Tl2Ge2O7 [Fd-3m], (111) surface by r2SCAN meta-GGA (remark: may be polar) => E_surf 1.22 J/m^2
delafossite CuRhO2 [R-3m], (01-15) surface, ending in half a plane of RhO2 over Cu by r2SCAN meta-GGA => E_surf 1.60 J/m^2
(112) rubidium perrhenate surface [I4₁/a, no. 88], O termination above O and O by r2SCAN meta-GGA => E_surf 0.20 J/m^2
C4S2F12 [P21/c], (11-2) surface by r2SCAN+rVV10 => E_surf 0.14 J/m^2
Zr3TiFe8 [R3m], (11-26) surface by r2SCAN meta-GGA => E_surf 2.43 J/m^2
(100) PrPd₂Si₂ surface [I4/mmm, no. 139], 4.1 Å film by DFT (PBEsol) (remark: not the ground state) => E_surf 1.56 J/m^2
Ag3AsSe3 [R3c], (11-20) surface, ending in Se over half a plane of As and Ag by r2SCAN meta-GGA => E_surf 0.29 J/m^2
(101) LiCr₂Re₂F₁₅ surface [C2/c, no. 15] by r2SCAN+U => E_surf 0.55 J/m^2
(100) copper iron sulfide surface [I4̄2d, no. 122] by r2SCAN meta-GGA => E_surf 0.71 J/m^2
(013) Sc₃CuSi₂ surface [Pnma, no. 62] by r2SCAN+rVV10 => E_surf 1.54 J/m^2
(010) BaTiWO₆ surface [Pmc2₁, no. 26] by r2SCAN+rVV10 => E_surf 0.82 J/m^2
(011) lithium tantalate surface [Pnma, no. 62], half a plane of O termination above half a plane of Li, half a plane of O and TaO by r2SCAN meta-GGA => E_surf 0.75 J/m^2
(100) AuAsO₃ surface [C2/m, no. 12], 4.8 Å film by SevenNet-l3i5 (machine-learned potential) => E_surf 0.36 J/m^2
(100) In₃Ga₂Sn₂ surface [C2/m, no. 12], 10.2 Å film by MS0 (remark: doubtful: it includes the strain energy of another functional's geometry) => E_surf 0.50 J/m^2
(112̄0) Zr₃MoAl₂N₂ surface [P3m1, no. 156], 7.9 Å film by DFT-LDA (remark: doubtful: it includes the strain energy of another functional's geometry) => E_surf 2.08 J/m^2
(102) SrNi₂As₂ surface [I4/mmm, no. 139], no spin by r2SCAN meta-GGA => E_surf 0.71 J/m^2